Simulation summary

Q: What does r2SCAN give for LaMg2MnH8 (P-3m1)?
A: The electric field gradient (EFG) Vzz at lanthanum nuclei is -22.5 ×10²¹ V/m², the electric field gradient asymmetry η at the lanthanum nucleus is 0.00, the size of the La NMR quadrupolar coupling CQ is 112 MHz, the highest La NQR frequency is 24.0 MHz, the electric field gradient (EFG) Vzz at magnesium nuclei is 0.59 ×10²¹ V/m² and the electric field gradient asymmetry η at the magnesium nucleus is 0.00.

Task: estimate the r2SCAN+rVV10 result for PbHfCl₆ (P3̄1c, No. 163).
Answer: electric field gradient (EFG) Vzz at lead nuclei 7.81 ×10²¹ V/m², electric field gradient asymmetry η at the lead nucleus 0.00, electric field gradient (EFG) Vzz at hafnium nuclei 0.24 ×10²¹ V/m², electric field gradient asymmetry η at the hafnium nucleus 0.00, size of the Hf NMR quadrupolar coupling CQ 19.9 MHz and highest Hf NQR frequency 4.26 MHz

Task: estimate the r2SCAN+U result for LiFe2F6 (P42nm).
Answer: electric field gradient (EFG) Vzz at lithium nuclei -0.067 ×10²¹ V/m², electric field gradient asymmetry η at the lithium nucleus 0.28, size of the Li NMR quadrupolar coupling CQ 0.064 MHz and highest Li NQR frequency 0.033 MHz

Q: What does r2SCAN give for Ti₄CoZn (P4/mmm, No. 123)?
A: The electric field gradient (EFG) Vzz at cobalt nuclei is -1.46 ×10²¹ V/m², the electric field gradient asymmetry η at the cobalt nucleus is 0.00, the size of the Co NMR quadrupolar coupling CQ is 14.8 MHz, the highest Co NQR frequency is 3.17 MHz, the electric field gradient (EFG) Vzz at zinc nuclei is -1.90 ×10²¹ V/m² and the electric field gradient asymmetry η at the zinc nucleus is 0.00.

Q: What does r2SCAN give for SrCu₂Au₁₀ (Fmmm, No. 69)?
A: The electric field gradient (EFG) Vzz at copper nuclei is 2.89 ×10²¹ V/m², the electric field gradient asymmetry η at the copper nucleus is 0.44, the size of the Cu NMR quadrupolar coupling CQ is 15.4 MHz and the highest Cu NQR frequency is 7.93 MHz.

Task: estimate the r2SCAN result for CoRh5Al6 (Immm).
Answer: electric field gradient (EFG) Vzz at cobalt nuclei -0.79 ×10²¹ V/m², electric field gradient asymmetry η at the cobalt nucleus 0.61, size of the Co NMR quadrupolar coupling CQ 8.06 MHz and highest Co NQR frequency 1.66 MHz

Q: What does r2SCAN+rVV10 give for TiSe2 (R-3m)?
A: The electric field gradient (EFG) Vzz at titanium nuclei is -2.20 ×10²¹ V/m², the electric field gradient asymmetry η at the titanium nucleus is 0.00, the size of the Ti NMR quadrupolar coupling CQ is 13.1 MHz, the highest Ti NQR frequency is 2.81 MHz, the electric field gradient (EFG) Vzz at selenium nuclei is -4.12 ×10²¹ V/m² and the electric field gradient asymmetry η at the selenium nucleus is 0.00.

Task: estimate the r2SCAN result for Sc6CoSn2 (P-62m).
Answer: electric field gradient (EFG) Vzz at cobalt nuclei 6.80 ×10²¹ V/m², electric field gradient asymmetry η at the cobalt nucleus 0.00, size of the Co NMR quadrupolar coupling CQ 69.0 MHz, highest Co NQR frequency 14.8 MHz, electric field gradient (EFG) Vzz at tin nuclei 17.0 ×10²¹ V/m² and electric field gradient asymmetry η at the tin nucleus 0.00